[r2SCAN with HSE06 band edges] CaZnO₂ [Pna2₁], V_O center, crystallographic site 4a located at 0.1, 0.14, 0.45 (remark: further charges may be stable): number of unpaired electrons (q = +2) = 0.00, number of unpaired electrons (q = +1) = 1, number of unpaired electrons (q = 0) = 0.00
[r2SCAN+rVV10] C₄H₈CuN₂O₄ [P2₁/c], at a pressure of 2 GPa: largest local magnetic moment (spin contribution) = 0.640 μ_B
[DFT (r2SCAN)] Zr2B [R3m]: ρλ along the c-axis = 41.85 10⁻¹⁶ Ω m²
[DFT (r2SCAN)] Y₂In [Pnma]: magnetization M = 0.29 μB/atom
[DFT-PBEsol] beta-TeO₃, +4.5% [1-100]/[11-20] shear strain: theoretical minimum direct band gap = 1.378 eV
[hybrid DFT (HSE06)] 3C-SiC [F-43m], Ru on C's site: ε(+2/+1) − Ev = 0.61 eV, Ec − ε(+2/+1) = 1.62 eV, ε(+1/0) − Ev = 0.93 eV, Ec − ε(+1/0) = 1.30 eV
[DFT (r2SCAN)] TiNb₂Zn [P4mm]: Zn quadrupolar coupling magnitude = 10.1 MHz, highest NQR transition frequency for Zn = 3.02 MHz
[DFT-PBEsol] Cd₂Si₂P₃Sb [C2]: enthalpy of formation = -0.10 eV/atom
[DFT (r2SCAN)] LaY₃Al₄ [P4/mmm]: Al 3p electron count per atom (filled states) = 2.1, occupied Al 3p band center relative to the Fermi level = -2.08 eV
[DFT-PBEsol] La3CuTiS7 [P63]: lowest optical phonon frequency at Γ (imaginary shown as negative) = 54.60 cm-1, average high-frequency dielectric constant = 8.472, long-wavelength index of refraction (isotropic average) = 2.911
[r2SCAN+rVV10 with HSE06 band edges] Nb(100) contact on monoclinic BiVO₄(010) (remark: this method failed a lab check: a barrier's change between two metals on one substrate): Schottky barrier height for holes = 2.50 eV
[DFT (r2SCAN)] BaSc₂O₄ [Cmcm]: minimum Sc–O interatomic distance = 2.06 Å, minimum Ba–O interatomic distance = 2.61 Å
[DFT (r2SCAN)] LiPdAlF₆ [P-31c]: G-modulus = 43.0 GPa, Young modulus = 111 GPa, Poisson's ratio = 0.30, calculated density = 4.32 g cm⁻³, hydrostatic bulk modulus = 90.6 GPa, AU = 1.1
[PET-OMat-S (machine-learned potential)] Hf₂NiSi₂ [P4/mbm]: enthalpy of formation = -0.77 eV/atom
[r2SCAN+rVV10] C₁₄H₁₃NO₄ [Pc]: energy above hull (E_hull) = 203 meV per atom, cohesive energy Ec = 5.09 eV/atom, calculated density = 1.48 g cm⁻³
[DFT (r2SCAN)] Y₅As₄Se [Immm]: ε″ (interband, 0.5 eV) = 5.1, ε″ (interband, 0.75 eV) = 1.1, ε″ (interband, 1 eV) = 0.51, ε″ (interband, 1.25 eV) = 0.36, ε″ (interband, 1.5 eV) = 0.83, ε″ (interband, 2 eV) = 5.8
[DFT (r2SCAN)] Hf4CuGaC2 [P-6m2]: Ga 4p electron count per atom (filled states) = 2.2, occupied Ga 4p band center relative to the Fermi level = -2.23 eV, C 2p electron count per atom (filled states) = 3.3, occupied C 2p band center relative to the Fermi level = -3.51 eV
[hybrid DFT (HSE06)] YScIn2N4 [P4mm]: lowest optical phonon frequency at Γ (imaginary shown as negative) = 108.2 cm-1
[DFT (r2SCAN)] BaCuScSe₃ [Cmcm]: G-modulus = 32.0 GPa, Young modulus = 80.5 GPa, Poisson's ratio = 0.26, calculated density = 5.53 g cm⁻³, hydrostatic bulk modulus = 54.7 GPa, AU = 0.48
[DFT (r2SCAN)] Eu₂InNbO₆ [P2₁/c]: average volume of europium atoms by Bader partitioning = 17.0 Å^3, average volume of indium atoms by Bader partitioning = 11.2 Å^3, average volume of niobium atoms by Bader partitioning = 9.2 Å^3, average volume of oxygen atoms by Bader partitioning = 13.1 Å^3
[DFT (r2SCAN)] LaCo₂SbN [Cmcm]: La 5d electron count per atom (filled states) = 2.0, occupied La 5d band center relative to the Fermi level = -3.02 eV, La 4f electron count per atom (filled states) = 0.2, occupied La 4f band center relative to the Fermi level = -1.95 eV, Co 3d electron count per atom (filled states) = 7.8, occupied Co 3d band center relative to the Fermi level = -2.05 eV
[DFT (r2SCAN)] Co₃CrN₄ [I-42m]: volume magnetization μ0M = 0.15 T, spin polarisation at the Fermi level = 2 %
[r2SCAN + SOC] Cs₂ReO₃Cl₃ [Pnma]: band gap Eg including spin-orbit coupling (r2SCAN) = 2.57 eV
[DFT (r2SCAN)] Nb₃V₂Cr [Cmmm]: DOS within ~0.2 eV of EF = 1.355 states/eV per atom
[hybrid DFT (HSE06)] La₂Pt [I4/mcm], constrained to the La₂Ni lattice: DOS within ~0.2 eV of EF = 0.862 states/eV per atom
[r2SCAN+U] Ni2Mn3O8 [C2/m]: B0 = 157 GPa
[r2SCAN+rVV10] Rb₂Pu₂ZrSe₆ [C2/m]: Se 4p electron count per atom (filled states) = 4.7, selenium 4p band centre (filled states only, valence band top at zero) = -2.74 eV
[DFT (r2SCAN)] Pd3PtIn2 [Cmmm]: (ρλ)_max (worst transport axis) = 19.4 ×10⁻¹⁶ Ω m²
[DFT (r2SCAN)] MgCuZn [P-4m2]: density of states at the Fermi level = 0.24 per eV per atom
[DFT (r2SCAN)] Sr₃Mg₄Ga₄ [Immm]: elastic stiffness C44 = 21.6 GPa, elastic stiffness C55 = 28.7 GPa, elastic stiffness C66 = 37.6 GPa
[DFT (LDA)] In₂PtAg [P4/mmm] (remark: doubtful: it includes the strain energy of another functional's geometry): enthalpy of formation = -0.18 eV/atom
[DFT (r2SCAN)] Ir₃Si [I4/mcm] (remark: without LO-TO splitting): top zone-centre optical mode = 433 cm-1